Simulation summary

Na$_6$Ni$_3$MnSb$_2$O$_{12}$ (space group P2, no. 3)
functional: r2SCAN+U
width of the fully spin-polarized energy window below the VBM: 1.20 eV
CBM offset between the two spin channels: 0.01 eV

CaMg$_2$(SO$_4$)$_3$ (space group P6$_3$/m, no. 176), holes
functional: HSE06+SOC
remark: The holes are so heavy that they may hop rather than move in bands, which the calculation assumes
thermopower at 900 K for a doping level of 1e+18 cm⁻³: 901 uV/K
thermopower at 900 K for a doping level of 1e+19 cm⁻³: 703 uV/K
thermopower at 900 K for a doping level of 1e+20 cm⁻³: 505 uV/K
thermopower at 900 K for a doping level of 1e+21 cm⁻³: 307 uV/K

LuCu5 (space group F-43m)
functional: DFT (r2SCAN)
Lu 5d projected DOS at the Fermi level (states/eV per Lu atom): 1.01
Lu 4f projected DOS at the Fermi level (states/eV per Lu atom): 0.003
Cu 3d projected DOS at the Fermi level (states/eV per Cu atom): 0.15

Mg$_2$PbBi$_2$ (space group P$\bar{3}$m1, no. 164)
functional: r2SCAN+rVV10
⟨V$_{Bader}$⟩(Mg): 8.7 Å³
⟨V$_{Bader}$⟩(Pb): 29.9 Å³
⟨V$_{Bader}$⟩(Bi): 53.1 Å³

ordered Mg$_{0.75}$Zn$_{0.25}$Te (space group P$\bar{4}$3m, no. 215), substitutional vanadium on the magnesium site
functional: r2SCAN+rVV10 with HSE06 band edges
unpaired electron count at charge +1: 2
unpaired electron count at charge 0: 3
unpaired electron count at charge -1: 4

zircon ScVO$_4$, substitutional chromium on the scandium site
functional: r2SCAN with HSE06 band edges
ZPL position for electron capture by a center of charge +1: 2.86 eV
lattice relaxation energy for electron capture by the +1 charge state: 0.76 eV
mean phonon energy ħω for electron capture at q = +1: 87 meV
HR factor S, lower limit (e⁻ capture, charge state +1): 8.8
classical ΔE$_b$ for nonradiative electron capture at charge +1: 1.45 eV
luminescence peak if a centre of charge +1 captures an electron radiatively: 2.10 eV

Zr$_{1.333}$Nb$_{4.667}$Ni$_{16}$Ge$_7$ (space group Fm$\bar{3}$m, no. 225), random solid solution
functional: DFT (r2SCAN)
volume: 12.8 Å³/atom

amorphous Si67H25C8 at 2.216 g/cm³
functional: r2SCAN+rVV10
remark: a learned potential made the glass; the alloy has partly unmixed; this method failed its lab check; its conductivities tend to be low
AF thermal conductivity at room temperature: 0.632 W/(m K)
α(300 K): 0.351 mm²/s

RbMnSn2Cl8 (space group P-1)
functional: r2SCAN+U+rVV10
average electron effective mass: 1.80 mₑ

Mg$_2$TaVO$_6$ (space group R3, no. 146)
functional: hybrid DFT (HSE06)
calculated energy band gap: 3.14 eV

Ba$_3$In$_4$ (space group Immm, no. 71)
functional: DFT (r2SCAN)
per-atom electron population of the occupied Ba(5p) states: 6.0
occupied Ba 5p band center relative to the Fermi level: -14.15 eV
per-atom electron population of the occupied In(5s) states: 1.3
occupied In 5s band center relative to the Fermi level: -5.24 eV
per-atom electron population of the occupied In(5p) states: 2.7
occupied In 5p band center relative to the Fermi level: -1.53 eV

ordered ScTe$_{0.75}$Se$_{0.25}$ (space group Cmmm, no. 65), +2.4% axial strain in the [100] direction
functional: PET-MAD-S 1.6 (machine-learned potential)
volume: 24.3 Å³/atom

NaLuS2 (space group R-3m), interstitial H, in the growth that favours it most
functional: r2SCAN with HSE06 band edges
formation energy with the Fermi level at midgap: 1.78 eV

TiSnTaSe6 (space group P3m1)
functional: BEEF-vdW
enthalpy of formation: -0.68 eV atom⁻¹

Gd$_2$H$_2$IBr$_3$ (space group P3m1, no. 156)
functional: r2SCAN+rVV10
valence-band hole effective mass within the ab plane: 1.5 mₑ

Nd$_2$Te$_3$ (space group Pnma, no. 62)
functional: hybrid DFT (HSE06)
remark: 4f levels left out
calculated energy band gap: 0.37 eV
observed: Nd2Te3 (phase not stated): band gap 0.8 eV